DFT results

- BaCaZnSb2 (space group Cmc21): r2SCAN calculated band gap 0.41 eV
- YGeTe3 (space group No. 148): HSE06 calculated band gap 1.37 eV
- Heusler TiCo2Al, +3% axial strain in the [001] direction: HSE06 (remark: doubtful) calculated band gap 0.00 eV
- orthorhombic zinc tin nitride (space group No. 33): HSE06 calculated band gap 1.36 eV
- Ba3TiTa2O9 (space group No. 2): r2SCAN+U calculated band gap 0.00 eV
- Ag2CuPSe4 (space group I-4): SCAN0 calculated band gap 2.37 eV
- Heusler Ru2TaGa: HSE06 calculated band gap 0.33 eV
- Mg2RhIn (space group P63/mmc): r2SCAN calculated band gap 0.00 eV